First-principles data

C8H8Cl2O4S (P-1) by r2SCAN+rVV10 -> elastic constant (C24) -8.4 GPa, elastic constant (C25) -0.6 GPa, elastic constant (C26) -2.2 GPa, elastic constant (C34) -3.5 GPa, elastic constant (C35) -1.2 GPa, elastic constant (C36) 0.2 GPa
P-3m1 ZrSe2(0001) on R-3m RbLaS2(0001) by r2SCAN+rVV10 -> work of separation 0.28 J/m², shortest distance across 3.33 Å, interface dipole 2.94 eV
orthorhombic La2Mg4PdPt (Amm2) by DFT (r2SCAN) -> elastic constant (C44) 23.1 GPa, elastic constant (C55) 32.7 GPa, elastic constant (C66) 47.3 GPa
orthorhombic NbMoF8 (Cmmm) by r2SCAN+U+rVV10 -> magnetic moment 0.00 μB per atom
orthorhombic Ca2ZnSnO5 (Cmc21), absolute temperature 600 K by DFT (r2SCAN) -> lattice thermal conductivity within one 100 nm grain (a) 3.5 W/(m K), lattice thermal conductivity within one 100 nm grain (b) 1.6 W/(m K), lattice thermal conductivity within one 100 nm grain (c) 1.2 W/(m K)
orthorhombic LiSi2N3 (Cmc21), nitrogen-on-silicon antisite by r2SCAN with HSE06 band edges -> unpaired electrons (charge +1) 0.00, unpaired electrons (charge 0) 1, unpaired electrons (charge -1) 0.00, unpaired electrons (charge -2) 1, unpaired electrons (charge -3) 0.00
cubic Cu3ZnO4 (P-43n) by DFT (r2SCAN) -> density 6.60 g/cm³, energy above competing phases 60 meV/atom, cohesive energy 3.99 eV/atom
Li3Tl3VCl8 (R-3m) by r2SCAN+U+rVV10 -> energy above hull 51 meV/atom, density 4.50 g/cm³, formation energy with spin-orbit coupling -1.536 eV/atom
cubic Ir2Zn11 (I-43m) by DFT (r2SCAN) -> elastic constant (C11) 214 GPa, elastic constant (C12) 77.9 GPa, elastic constant (C44) 45.3 GPa
rhombohedral CsRbSrSe2O8 (R3m) by HISS -> calculated smallest direct gap 7.180 eV
trigonal NaVTeO6 (P-31c) by DFT (r2SCAN) -> electron effective mass 1.20 electron masses
Fr2KZrOF5 (I4mm) by hybrid DFT (HSE06) -> calculated band gap 6.21 eV